Calculated properties

DFT (r2SCAN) predicts that CaMgAu2Sb2 (space group Pm, No. 6) has a cell volume V (Z = 4) of 582.7 Å³.

DFT (r2SCAN) predicts that LaMg12 (space group I4/mmm, No. 139) has a unit cell volume (Z = 2) of 629.5 Å³ and a volume per atom of 24.21 Å³.

DFT (r2SCAN) gives SrCoSb2S5 (space group C2/c, No. 15) a unit cell volume (36 atoms) of 829.4 Å³ and a volume per atom of 23.04 Å³.

PET-OMat-S (machine-learned potential) gives TaV5 (space group C2/m, No. 12) a unit cell volume of 171.7 Å³, a number of atoms in the cell of 12 and a volume per atom of 14.31 Å³.

DFT (r2SCAN) predicts that Ag3AsCl6 (space group C2/m, No. 12) has a unit cell volume (Z = 4) of 1008 Å³.

PET-OMat-S (machine-learned potential) predicts that ordered Al0.375In0.625P0.25Sb0.75 (space group Pm, No. 6) has a unit cell volume of 502.3 Å³, a number of atoms in the cell of 16 and a volume per atom of 31.40 Å³.

DFT (r2SCAN) gives TaBS4 (space group I41/a, No. 88) a volume of the unit cell of 376.1 Å³ and a number of formula units Z of 4.

DFT (PBE) gives Ti4TaNbMoAl9 (space group Pmmm, No. 47) a volume of the conventional unit cell (16 atoms) of 257.6 Å³.

SevenNet-0 (machine-learned potential) gives WCo4Rh4 (space group Cm, No. 8) a volume of the conventional unit cell (Z = 2) of 230.4 Å³ and a volume per atom of 12.80 Å³.

DFT (PBEsol) gives Y5Bi3 (space group P63/mcm, No. 193) a cell volume V of 446.9 Å³, a number of atoms in the cell of 16 and a volume per atom of 27.93 Å³.

DFT (r2SCAN) gives ScCu (space group Pnma) a cell volume V of 141.0 Å³, a number of atoms in the cell of 8 and a volume per atom of 17.62 Å³.

MS2 gives cubic perovskite CaTiO3 a cell volume V (Z = 1) of 57.20 Å³ and a volume per atom of 11.44 Å³.